With r2SCAN, we obtain for Mn4NaO8 (space group C2/m) a max. atomic moment of 2.55 μB, a saturation magnetisation μ_0M_s of 0.00 T, an absolute DOS spin polarization at EF of 0.0 % and an energy of the lowest non-ferromagnetic order relative to the ferromagnetic state of -51 meV per magnetic atom.

Calculations on U2GdO5F (space group P-3m1) with r2SCAN yield a max. atomic moment of 6.85 μB and a saturation magnetisation μ_0M_s of 0.00 T.

Calculations on CaEuBe2O4 (space group I-4) with r2SCAN yield a max. atomic moment of 6.67 μB, a saturation magnetisation μ_0M_s of 0.96 T and an energy of the lowest non-ferromagnetic order relative to the ferromagnetic state of 3 meV per magnetic atom.

Calculations on MnPtF6 (space group Fm-3m) with r2SCAN+U yield a max. atomic moment of 4.12 μB, a saturation magnetisation μ_0M_s of 0.00 T and an energy of the lowest non-ferromagnetic order relative to the ferromagnetic state of -21.1 meV per magnetic atom.

With r2SCAN+rVV10, we obtain for TcCrI7 (space group P42/m) a max. atomic moment of 3.06 μB, a saturation magnetisation μ_0M_s of 0.00 T and an energy of the lowest non-ferromagnetic order relative to the ferromagnetic state of -63 meV per magnetic atom.

With r2SCAN+U, we obtain for Mn3CrO8 (space group P1) a max. atomic moment of 2.64 μB, a saturation magnetisation μ_0M_s of 0.00 T and an energy of the lowest non-ferromagnetic order relative to the ferromagnetic state of -10.1 meV per magnetic atom.

Calculations on CsAgF5 (space group P21) with r2SCAN yield a max. atomic moment of 0.33 μB, a saturation magnetisation μ_0M_s of 0.00 T and an energy of the lowest non-ferromagnetic order relative to the ferromagnetic state of -24.1 meV per magnetic atom.

With r2SCAN+rVV10, we obtain for BiU2Sb (space group R-3m) (remark: the magnetic order is undecided) a max. atomic moment of 2.67 μB, a saturation magnetisation μ_0M_s of 0.00 T, an absolute DOS spin polarization at EF of 0.0 % and an energy of the lowest non-ferromagnetic order relative to the ferromagnetic state of 0.0 meV per magnetic atom.